Computed values

HISS+SOC predicts that monoclinic potassium silver gold fluoride K3Ag2AuF6 [#12] has a volume of the conventional unit cell (24 atoms) of 538.0 Å³ and a volume per atom of 22.41 Å³.
PBEsol predicts that VGeAs [I4mm] has a volume of the unit cell (Z = 2) of 86.41 Å³.
WC predicts that tetragonal BaMoO4 has a volume of the conventional unit cell of 395.6 Å³ and a number of formula units Z of 4.
PBEsol gives rhombohedral lithium tin arsenide LiSn2As2 [#166] a unit cell volume (hexagonal axes, Z = 3) of 342.2 Å³.
PBEsol gives rhombohedral scandium gallium indium oxide ScGaIn2O6 [#146] a unit-cell volume (hexagonal axes, 30 atoms) of 350.7 Å³.
r2SCAN gives orthorhombic Al3AsP2 [#44] a unit-cell volume of 254.9 Å³ and a number of formula units Z of 2.
r2SCAN+rVV10 predicts that cubic GePbTe2 [#227] has a volume of the conventional unit cell of 1924 Å³, a number of atoms in the cell of 64 and a volume per atom of 30.07 Å³.
r2SCAN predicts that tetragonal barium magnesium germanide BaMgGe [#129] has a unit cell volume of 172.7 Å³, a number of atoms in the cell of 6 and a volume per atom of 28.78 Å³.